{"compound": "PtCrHfO6", "space_group": "P42nm", "method": "r²SCAN", "5d-projected electron count per Pt site in the occupied bands": 7.5, "occupied Pt 5d band center relative to the valence band maximum [eV]": -4.29, "3d-projected electron count per Cr site in the occupied bands": 4.0, "occupied Cr 3d band center relative to the valence band maximum [eV]": -3.16, "5d-projected electron count per Hf site in the occupied bands": 1.6, "occupied Hf 5d band center relative to the valence band maximum [eV]": -4.59}
{"compound": "Ca2Ni3SnGe", "space_group": "Pmma", "method": "r²SCAN", "3d-projected electron count per Ni site in the occupied bands": 9.0, "normalized first moment of the occupied Ni 3d projected density of states about E_F [eV]": -1.77, "5s-projected electron count per Sn site in the occupied bands": 1.5, "normalized first moment of the occupied Sn 5s projected density of states about E_F [eV]": -8.19, "5p-projected electron count per Sn site in the occupied bands": 3.5, "normalized first moment of the occupied Sn 5p projected density of states about E_F [eV]": -3.24}
{"compound": "ScRh2IrB", "space_group": "P4/mmm", "method": "r²SCAN", "2p-projected electron count per B site in the occupied bands": 2.5, "normalized first moment of the occupied B 2p projected density of states about E_F [eV]": -5.04}
{"compound": "LaPd2Au2Zn", "space_group": "Cmmm", "method": "r²SCAN", "5d-projected electron count per Au site in the occupied bands": 9.6, "normalized first moment of the occupied Au 5d projected density of states about E_F [eV]": -5.09, "3d-projected electron count per Zn site in the occupied bands": 10, "normalized first moment of the occupied Zn 3d projected density of states about E_F [eV]": -7.58}